First-principles data

r2SCAN with HSE06 band edges run on monoclinic Ta2Ca4O9 (P21/c), calcium self-interstitial (Ca_{i}) (remark: further charges may be stable) finished: double donor level (2+/+) above E_v = 4.68 eV, double donor level (2+/+) below E_c = 0.90 eV
hybrid DFT (HSE06) run on K2GeF6 (P-3m1), interstitial Ge finished: transition level (2+/0) above E_v = 5.02 eV, transition level (2+/0) below E_c = 3.72 eV
r2SCAN with HSE06 band edges run on orthorhombic magnesium tantalate (MgTa2O6) (Pbcn), cobalt replacing magnesium (Co_{Mg}) (remark: further charges may be stable) finished: triple donor level (3+/2+) above E_v = 0.63 eV, triple donor level (3+/2+) below E_c = 5.13 eV, double donor level (2+/+) above E_v = 1.22 eV, double donor level (2+/+) below E_c = 4.54 eV, donor level (+/0) above E_v = 2.21 eV, donor ionization energy (+/0) = 3.55 eV
r2SCAN with HSE06 band edges run on tetragonal silica (SiO2) (I-42d), carbon replacing oxygen (C_{O}) finished: double donor level (2+/+) above E_v = 0.28 eV, double donor level (2+/+) below E_c = 7.43 eV, donor level (+/0) above E_v = 1.37 eV, donor ionization energy (+/0) = 6.34 eV, acceptor ionization energy (0/-) = 5.41 eV, acceptor level (0/-) below E_c = 2.30 eV
r2SCAN+rVV10 with HSE06 band edges run on chalcopyrite copper gallium telluride, gallium vacancy defect (Vac_{Ga}) (remark: further charges may be stable) finished: acceptor ionization energy (0/-) = 0.03 eV, double acceptor level (-/2-) above E_v = 0.31 eV, double acceptor level (-/2-) below E_c = 1.08 eV, triple acceptor level (2-/3-) above E_v = 0.63 eV, triple acceptor level (2-/3-) below E_c = 0.77 eV
hybrid DFT (HSE06) run on Ba3SnTeS4 (Cmcm), K on Ba's site, site 8f at 0 0.35 0.02 (remark: further charges may be stable) finished: acceptor ionization energy (0/-) = 0.38 eV, acceptor level (0/-) below E_c = 2.38 eV
r2SCAN with HSE06 band edges run on orthorhombic Tm3B5O12 (Pmna), thulium self-interstitial (Tm_{i}) (remark: 4f levels left out) finished: triple donor level (3+/2+) above E_v = 4.75 eV, triple donor level (3+/2+) below E_c = 2.42 eV, double donor level (2+/+) above E_v = 5.56 eV, double donor level (2+/+) below E_c = 1.61 eV, donor level (+/0) above E_v = 5.85 eV, donor ionization energy (+/0) = 1.32 eV
r2SCAN with HSE06 band edges run on orthorhombic antiperovskite Ca3SiO (Pnma), hydrogen interstitial defect (H_{i}) (remark: further charges may be stable) finished: transition level (+/-) above E_v = 0.58 eV, transition level (+/-) below E_c = 0.04 eV
DD-RSH-CAM run on cristobalite-like germanium diselenide (I-42d), fluorine replacing selenium (F_{Se}) finished: donor level (+/0) above E_v = 1.31 eV, donor ionization energy (+/0) = 1.68 eV, acceptor ionization energy (0/-) = 1.62 eV, acceptor level (0/-) below E_c = 1.38 eV
hybrid DFT (HSE06) run on trigonal Ag2BaS2 (P-3m1), fluorine replacing sulfur (F_{S}) finished: donor level (+/0) above E_v = 1.95 eV, donor ionization energy (+/0) = 0.01 eV
hybrid DFT (HSE06) run on TeSe5 (C2), I on Se's site, site 4c at 0.11 0.61 0.34 finished: donor level (+/0) above E_v = 0.93 eV, donor ionization energy (+/0) = 0.44 eV, acceptor ionization energy (0/-) = 1.03 eV, acceptor level (0/-) below E_c = 0.35 eV, transition level (-/3-) above E_v = 1.35 eV, transition level (-/3-) below E_c = 0.03 eV
DFT (r2SCAN) run on non-crystalline SnO2, silver interstitial defect (Ag_{i}), average over sites (remark: the same calculation in HSE06 failed its lab check; a learned potential made the glass) finished: double donor level (2+/+) above E_v = 0.51 eV
hybrid DFT (HSE06) run on cubic ZrSr6O8 (Fm-3m), strontium antisite on the zirconium site (Sr_{Zr}) finished: acceptor ionization energy (0/-) = 0.84 eV, acceptor level (0/-) below E_c = 4.46 eV, double acceptor level (-/2-) above E_v = 1.37 eV, double acceptor level (-/2-) below E_c = 3.93 eV
hybrid DFT (HSE06) run on FeOCl-type titanium nitride iodide, iodine vacancy defect (Vac_{I}) finished: donor level (+/0) above E_v = 0.55 eV, donor ionization energy (+/0) = 0.00 eV
hybrid DFT (HSE06) run on tetragonal Bi2DyO4I (P4/mmm), fluorine replacing oxygen (F_{O}) (remark: 4f levels left out) finished: donor level (+/0) above E_v = 2.17 eV, donor ionization energy (+/0) = 0.00 eV
hybrid DFT (HSE06) run on rhombohedral PZT 50/50 (Pb2ZrTiO6) (R3m), hydrogen interstitial defect (H_{i}) finished: donor level (+/0) above E_v = 3.25 eV, donor ionization energy (+/0) = 0.65 eV, acceptor ionization energy (0/-) = 3.29 eV, acceptor level (0/-) below E_c = 0.61 eV
hybrid DFT (HSE06) run on orthorhombic potassium triniobate (KNb3O8) (Cmcm), chlorine replacing oxygen (Cl_{O}), 8f lattice site located at 0, 0.43, 0.56 (remark: further charges may be stable) finished: donor level (+/0) above E_v = 3.67 eV, donor ionization energy (+/0) = 0.45 eV
hybrid DFT (HSE06) run on DyPS4 (I41/acd), N on S's site, site 32g at 0.07 0.0 0.84 (remark: 4f levels left out) finished: transition level (3+/+) above E_v = 0.42 eV, transition level (3+/+) below E_c = 2.79 eV, transition level (+/-) above E_v = 0.73 eV, transition level (+/-) below E_c = 2.48 eV
PBE0 run on beta-Ga2O3 (C2/m), Ca on Ga's site next to interstitial Li finished: donor level (+/0) above E_v = 0.89 eV
hybrid DFT (HSE06) run on monoclinic hafnium oxide, carbon replacing oxygen complexed with silicon replacing hafnium (C_{O}–Si_{Hf}) finished: transition level (4+/3+) above E_v = 2.56 eV, transition level (4+/3+) below E_c = 3.13 eV, triple donor level (3+/2+) above E_v = 2.66 eV, triple donor level (3+/2+) below E_c = 3.02 eV, transition level (2+/2-) above E_v = 3.42 eV, transition level (2+/2-) below E_c = 2.27 eV
hybrid DFT (HSE06) run on tetragonal Ga3CuAs2Te2 (P-4m2), tellurium antisite on the arsenic site (Te_{As}) finished: donor level (+/0) above E_v = 0.93 eV, donor ionization energy (+/0) = 0.00 eV
hybrid DFT (HSE06) run on cubic SnMg6O8 (Fm-3m), nitrogen replacing oxygen (N_{O}), Wyckoff position 24e at (0.24, 0, 0) (remark: The perfect crystal gains by a distortion that a defect or a carrier set off in another calculation, so it is probably unstable at 0 K, and these numbers are for the undistorted form) finished: donor level (+/0) above E_v = 1.11 eV, donor ionization energy (+/0) = 4.46 eV, acceptor ionization energy (0/-) = 2.33 eV, acceptor level (0/-) below E_c = 3.24 eV
hybrid DFT (HSE06) run on PbTiO3 (C2/c), interstitial H finished: transition level (+/-) above E_v = 3.13 eV, transition level (+/-) below E_c = 0.72 eV
hybrid DFT (HSE06) run on tetragonal CdHg3S4 (I-42m), hydrogen interstitial defect (H_{i}) finished: donor level (+/0) above E_v = 0.82 eV, donor ionization energy (+/0) = 0.00 eV